crystal & symmetry & theory & density [g/cm³] & states at Fermi level [per eV per atom] \\
\hline
Ca2MnTcO6 & P21/m & r²SCAN+U & 4.94 & 0.173 \\